We ran r2SCAN+rVV10 on amorphous Si61La39 oxynitride with 20% N (remark: a learned potential made the glass) and found that its harmonic heat capacity (500 K) is 0.567 J/(g K) and its harmonic heat capacity (600 K) is 0.595 J/(g K).
We ran PBEsol on neutral He<sub>i</sub> in Bi<sub>2</sub>AsTe in R-3m (32-atom cell, chemical potentials of the pure elements) and found that its formation energy is 0.93 eV.
When Y<sub>5</sub>PS<sub>4</sub> in I4/m is calculated with r2SCAN, the formation energy is -2.23 eV per atom.
We ran r2SCAN on Al<sub>3</sub>BP<sub>4</sub> in P-43m and found that its net magnetic moment is 0.00 μB per atom.
We ran r2SCAN on Ca<sub>4</sub>SnS<sub>5</sub> in I4/mmm and found that its bulk modulus is 61 GPa.
We ran r2SCAN+rVV10 on 63.4SnO<sub>2</sub>·24.2Ga<sub>2</sub>O<sub>3</sub>·12.4ZnO glass (remark: a learned potential made the glass) and found that its Cahill-Pohl minimum thermal conductivity at 300 K is 1.0 W/(m K), its Cahill-Pohl minimum thermal conductivity at high temperature is 1.2 W/(m K), its longitudinal speed of sound is 5.46 km/s and its transverse speed of sound is 2.83 km/s.
We ran r2SCAN+rVV10 on C<sub>17</sub>H<sub>17</sub>N<sub>3</sub> in P-1 and found that its mean electron effective mass is 2.30 electron masses.
We ran PET-MAD-S 1.6 (machine-learned potential) on MgZnTe<sub>2</sub> in Pmc2<sub>1</sub> and found that its volume is 31.1 Å³ per atom.
When Zr6In2S in Fm-3m is calculated with r2SCAN, the electrons per atom (filled shells, S 3p) is 4.3 and the band centre from the valence band top (filled shells, S 3p) is -5.97 eV.
We ran r2SCAN on the (11-1) face of LaBiO<sub>4</sub> in P2/c and found that its surface ionization energy is 6.83 eV.
We ran r2SCAN on YAlO3 in Pnma and found that its bulk modulus is 210 GPa. Measurements on it find a bulk modulus of 200.4 GPa.
When ZnNiSnO<sub>4</sub> in Imma is calculated with r2SCAN+U, the calculated least direct gap is 1.56 eV and the calculated band gap with spin-orbit coupling is 1.56 eV.
We ran r2SCAN with the coupling to phonons on ZrTi6N7 in R-3 (spin-orbit: if heavy) and found that its Sommerfeld coefficient γ in r2SCAN, with any correction for spin-orbit coupling is 17.88 mJ/(mol K²).
When Sr<sub>3</sub>In<sub>2</sub>Sn<sub>4</sub> in C2/m is calculated with r2SCAN, the mean Bader basin volume (Sr) is 21.9 Å³, the mean Bader basin volume (In) is 29.0 Å³ and the mean Bader basin volume (Sn) is 40.6 Å³.
We ran r2SCAN on NbCrB<sub>4</sub> in P6/mmm and found that its log moment slope with log volume is 1.45 and its hydrostatic bulk modulus is 245 GPa.
We ran r2SCAN on CeCoIn<sub>5</sub> in P4/mmm and found that its percent change of axes for 1 percent of volume (a) is 0.37 and its percent change of axes for 1 percent of volume (c) is 0.26.
When La<sub>2</sub>AuAl in P4/mmm is calculated with r2SCAN, the interband ε2 (3 eV) is 8.0 and the interband ε2 (5 eV) is 7.3.
When CaPdO3 in P6322 is calculated with r2SCAN, the formation energy is -1.64 eV per atom.
We ran r2SCAN on CaRu<sub>2</sub>Ga<sub>3</sub> in Cmcm and found that its formation energy is -0.43 eV per atom.
We ran r2SCAN on Fr<sub>5</sub>OsO<sub>6</sub> in C2/m and found that its magnetisation is 0.041 T.
When Mg<sub>30</sub>CoCrO<sub>32</sub> in P4/mmm is calculated with r2SCAN+U shifted to the HSE06 gap, the refractive index at long wavelengths is 1.76, the electronic permittivity is 3.10, the refractive index at 589 nm is 1.80, the birefringence at long wavelengths is 0.062, the birefringence at 589 nm is 0.117 and the onset of direct absorption at 1 per μm is 2.89 eV.
When Mn<sub>4</sub>FeGe in Cm is calculated with r2SCAN, the bulk modulus is 80 GPa.
When MnO(SeO<sub>4</sub>) in C2/c is calculated with r2SCAN+U, the mean Bader basin volume (Mn) is 6.7 Å³, the mean Bader basin volume (Se) is 7.9 Å³ and the mean Bader basin volume (O) is 13.7 Å³.
We ran HSE06 on strontium zincate (SrZnO<sub>2</sub>) in Pnma and found that its electronic permittivity is 3.64, its refractive index is 1.91, its birefringence is 0.048, its reflectance below the gap is 0.098 and its electronic polarisability is 6.15 Å³ per formula unit.